{"compound": "SrNiSi₂O₆", "space_group": "C2/c, No. 15", "method": "r²SCAN+U", "r.m.s. amplitude of vibration of silicon parallel to the a axis at 298 K [Å]": 0.060, "rms vibrational amplitude of Si in the b direction at 298 K [Å]": 0.065, "rms displacement of Si along c at 298 K [Å]": 0.060, "r.m.s. amplitude of vibration of oxygen parallel to the a axis at 298 K [Å]": 0.081, "rms vibrational amplitude of O in the b direction at 298 K [Å]": 0.081, "rms displacement of O along c at 298 K [Å]": 0.077}
{"compound": "Gd2S3", "space_group": "Pnma", "method": "r2SCAN", "r.m.s. amplitude of vibration of gadolinium parallel to the a axis at 298 K [Å]": 0.087, "rms vibrational amplitude of Gd in the b direction at 298 K [Å]": 0.075, "rms displacement of Gd along c at 298 K [Å]": 0.086, "r.m.s. amplitude of vibration of sulfur parallel to the a axis at 298 K [Å]": 0.087, "rms vibrational amplitude of S in the b direction at 298 K [Å]": 0.085, "rms displacement of S along c at 298 K [Å]": 0.086}
{"compound": "strontium manganese phosphide (SrMn₂P₂)", "space_group": "I4/mmm, No. 139", "method": "r2SCAN", "rms displacement of Sr along c at 298 K [Å]": 0.117, "rms displacement of Sr perpendicular to c at 298 K [Å]": 0.112, "rms displacement of Mn along c at 298 K [Å]": 0.108, "rms displacement of Mn perpendicular to c at 298 K [Å]": 0.084, "rms displacement of P along c at 298 K [Å]": 0.097, "rms displacement of P perpendicular to c at 298 K [Å]": 0.091}
{"compound": "Hg3CdTe4", "space_group": "Pmn21", "method": "r²SCAN+rVV10", "r.m.s. amplitude of vibration of tellurium parallel to the a axis at 298 K [Å]": 0.161, "rms vibrational amplitude of Te in the b direction at 298 K [Å]": 0.165, "rms displacement of Te along c at 298 K [Å]": 0.165}
{"compound": "Gd₃CuSiS₇", "space_group": "P6₃, No. 173", "method": "r2SCAN", "rms displacement of S along c at 298 K [Å]": 0.089, "rms displacement of S perpendicular to c at 298 K [Å]": 0.085}
{"compound": "silver manganese oxide (AgMnO₂)", "space_group": "C2/m, No. 12", "method": "r²SCAN+U", "r.m.s. amplitude of vibration of silver parallel to the a axis at 298 K [Å]": 0.128, "rms vibrational amplitude of Ag in the b direction at 298 K [Å]": 0.095, "rms displacement of Ag along c at 298 K [Å]": 0.089, "r.m.s. amplitude of vibration of manganese parallel to the a axis at 298 K [Å]": 0.080, "rms vibrational amplitude of Mn in the b direction at 298 K [Å]": 0.064, "rms displacement of Mn along c at 298 K [Å]": 0.088}
{"compound": "barium europium tantalum oxide (Ba₂EuTaO₆)", "space_group": "R3̄, No. 148", "method": "r2SCAN", "rms displacement of Ba along c at 298 K [Å]": 0.098, "rms displacement of Ba perpendicular to c at 298 K [Å]": 0.093, "rms displacement of Eu along c at 298 K [Å]": 0.070, "rms displacement of Eu perpendicular to c at 298 K [Å]": 0.066, "rms displacement of Ta along c at 298 K [Å]": 0.064, "rms displacement of Ta perpendicular to c at 298 K [Å]": 0.059}
{"compound": "ordered CaSe₀.₇₅S₀.₂₅", "space_group": "P2/c, No. 13", "method": "r²SCAN+rVV10", "r.m.s. amplitude of vibration of sulfur parallel to the a axis at 298 K [Å]": 0.090, "rms vibrational amplitude of S in the b direction at 298 K [Å]": 0.090, "rms displacement of S along c at 298 K [Å]": 0.090}
{"compound": "strontium scandium oxide (SrSc₂O₄)", "space_group": "Cmcm, No. 63", "method": "r2SCAN", "r.m.s. amplitude of vibration of oxygen parallel to the a axis at 298 K [Å]": 0.073, "rms vibrational amplitude of O in the b direction at 298 K [Å]": 0.074, "rms displacement of O along c at 298 K [Å]": 0.073}
{"compound": "La2Te4SeS", "space_group": "Amm2", "method": "r²SCAN+rVV10", "r.m.s. amplitude of vibration of selenium parallel to the a axis at 298 K [Å]": 0.086, "rms vibrational amplitude of Se in the b direction at 298 K [Å]": 0.086, "rms displacement of Se along c at 298 K [Å]": 0.093, "r.m.s. amplitude of vibration of sulfur parallel to the a axis at 298 K [Å]": 0.100, "rms vibrational amplitude of S in the b direction at 298 K [Å]": 0.099, "rms displacement of S along c at 298 K [Å]": 0.094}
{"compound": "Sr2Ca2Bi2O", "space_group": "I4/mmm", "method": "r²SCAN+rVV10", "rms displacement of Sr along c at 298 K [Å]": 0.109, "rms displacement of Sr perpendicular to c at 298 K [Å]": 0.101, "rms displacement of Ca along c at 298 K [Å]": 0.099, "rms displacement of Ca perpendicular to c at 298 K [Å]": 0.091, "rms displacement of Bi along c at 298 K [Å]": 0.091, "rms displacement of Bi perpendicular to c at 298 K [Å]": 0.092}
{"compound": "niobium cobalt gallium antimonide (Nb₂Co₂GaSb)", "space_group": "I4̄2d, No. 122", "method": "r2SCAN", "rms displacement of Sb along c at 298 K [Å]": 0.060, "rms displacement of Sb perpendicular to c at 298 K [Å]": 0.057}
{"compound": "CoSi₃P₃", "space_group": "P2₁, No. 4", "method": "r2SCAN", "r.m.s. amplitude of vibration of cobalt parallel to the a axis at 298 K [Å]": 0.054, "rms vibrational amplitude of Co in the b direction at 298 K [Å]": 0.054, "rms displacement of Co along c at 298 K [Å]": 0.055, "r.m.s. amplitude of vibration of silicon parallel to the a axis at 298 K [Å]": 0.067, "rms vibrational amplitude of Si in the b direction at 298 K [Å]": 0.068, "rms displacement of Si along c at 298 K [Å]": 0.066}
{"compound": "InGaAl2O6", "space_group": "C2/c", "method": "r2SCAN", "r.m.s. amplitude of vibration of indium parallel to the a axis at 298 K [Å]": 0.102, "rms vibrational amplitude of In in the b direction at 298 K [Å]": 0.066, "rms displacement of In along c at 298 K [Å]": 0.057, "r.m.s. amplitude of vibration of gallium parallel to the a axis at 298 K [Å]": 0.081, "rms vibrational amplitude of Ga in the b direction at 298 K [Å]": 0.068, "rms displacement of Ga along c at 298 K [Å]": 0.060}
{"compound": "strontium calcium bismuth nitride (SrCa₂BiN)", "space_group": "P4/mmm, No. 123", "method": "r²SCAN+rVV10", "rms displacement of Sr along c at 298 K [Å]": 0.076, "rms displacement of Sr perpendicular to c at 298 K [Å]": 0.097, "rms displacement of Ca along c at 298 K [Å]": 0.113, "rms displacement of Ca perpendicular to c at 298 K [Å]": 0.099, "rms displacement of Bi along c at 298 K [Å]": 0.103, "rms displacement of Bi perpendicular to c at 298 K [Å]": 0.088}
{"compound": "Li2BeCl4", "space_group": "Pnma", "method": "r2SCAN", "r.m.s. amplitude of vibration of lithium parallel to the a axis at 298 K [Å]": 0.178, "rms vibrational amplitude of Li in the b direction at 298 K [Å]": 0.183, "rms displacement of Li along c at 298 K [Å]": 0.180, "r.m.s. amplitude of vibration of beryllium parallel to the a axis at 298 K [Å]": 0.126, "rms vibrational amplitude of Be in the b direction at 298 K [Å]": 0.128, "rms displacement of Be along c at 298 K [Å]": 0.108}
{"compound": "barium copper indium selenide (BaCuInSe₃)", "space_group": "Cmcm, No. 63", "method": "r²SCAN+rVV10", "r.m.s. amplitude of vibration of barium parallel to the a axis at 298 K [Å]": 0.096, "rms vibrational amplitude of Ba in the b direction at 298 K [Å]": 0.113, "rms displacement of Ba along c at 298 K [Å]": 0.135, "r.m.s. amplitude of vibration of copper parallel to the a axis at 298 K [Å]": 0.127, "rms vibrational amplitude of Cu in the b direction at 298 K [Å]": 0.135, "rms displacement of Cu along c at 298 K [Å]": 0.129}
{"compound": "CoP₂O₆", "space_group": "C2/c, No. 15", "method": "r²SCAN+U", "r.m.s. amplitude of vibration of oxygen parallel to the a axis at 298 K [Å]": 0.104, "rms vibrational amplitude of O in the b direction at 298 K [Å]": 0.110, "rms displacement of O along c at 298 K [Å]": 0.107}
{"compound": "SmCrO3", "space_group": "Pnma", "method": "r²SCAN+U", "r.m.s. amplitude of vibration of samarium parallel to the a axis at 298 K [Å]": 0.063, "rms vibrational amplitude of Sm in the b direction at 298 K [Å]": 0.062, "rms displacement of Sm along c at 298 K [Å]": 0.065, "r.m.s. amplitude of vibration of chromium parallel to the a axis at 298 K [Å]": 0.053, "rms vibrational amplitude of Cr in the b direction at 298 K [Å]": 0.052, "rms displacement of Cr along c at 298 K [Å]": 0.053}
{"compound": "magnesium indium gallium sulfide (MgInGaS₄)", "space_group": "I4̄, No. 82", "method": "r2SCAN", "rms displacement of S along c at 298 K [Å]": 0.108, "rms displacement of S perpendicular to c at 298 K [Å]": 0.107}
{"compound": "Y4MgV3O12", "space_group": "P-1", "method": "r²SCAN+U", "r.m.s. amplitude of vibration of vanadium parallel to the a axis at 298 K [Å]": 0.058, "rms vibrational amplitude of V in the b direction at 298 K [Å]": 0.057, "rms displacement of V along c at 298 K [Å]": 0.057, "r.m.s. amplitude of vibration of oxygen parallel to the a axis at 298 K [Å]": 0.074, "rms vibrational amplitude of O in the b direction at 298 K [Å]": 0.072, "rms displacement of O along c at 298 K [Å]": 0.077}
{"compound": "zirconium nickel aluminum antimonide (Zr₂Ni₂AlSb)", "space_group": "I4̄2d, No. 122", "method": "r2SCAN", "rms displacement of Zr along c at 298 K [Å]": 0.063, "rms displacement of Zr perpendicular to c at 298 K [Å]": 0.064, "rms displacement of Ni along c at 298 K [Å]": 0.068, "rms displacement of Ni perpendicular to c at 298 K [Å]": 0.067, "rms displacement of Al along c at 298 K [Å]": 0.071, "rms displacement of Al perpendicular to c at 298 K [Å]": 0.074}
{"compound": "scheelite-type KIO₄", "method": "r2SCAN", "rms displacement of K along c at 298 K [Å]": 0.135, "rms displacement of K perpendicular to c at 298 K [Å]": 0.141, "rms displacement of I along c at 298 K [Å]": 0.120, "rms displacement of I perpendicular to c at 298 K [Å]": 0.114, "rms displacement of O along c at 298 K [Å]": 0.147, "rms displacement of O perpendicular to c at 298 K [Å]": 0.146}
{"compound": "calcium tantalum tungsten oxide (Ca₂TaWO₆)", "space_group": "R3, No. 146", "method": "r²SCAN+U", "rms displacement of O along c at 298 K [Å]": 0.100, "rms displacement of O perpendicular to c at 298 K [Å]": 0.085}